{"formula": "NpCuCsSe₃", "sg": "#63", "xc": "r²SCAN+rVV10", "magnetic moment per atom [μ_B/atom]": 0.00}
{"formula": "AlTiVO6", "sg": "P42nm", "xc": "r²SCAN + SOC", "spin splitting of the valence band [meV]": 0.00, "conduction band spin-splitting energy [meV]": 3}
{"formula": "AuRb₂SbS₄", "sg": "#57", "xc": "r²SCAN+rVV10", "Bader volume averaged over Rb sites [Å3]": 28.6, "Bader volume averaged over Au sites [Å3]": 31.4, "Bader volume averaged over Sb sites [Å3]": 18.5, "Bader volume averaged over S sites [Å3]": 33.3}
{"formula": "VTiO₃", "sg": "#1", "xc": "r2SCAN", "magnetic Curie temperature [K]": 209, "MFA critical temperature T_c [K]": 656, "Curie-Weiss temperature θ_CW [K]": -683, "total magnon bandwidth W_mag [meV]": 159}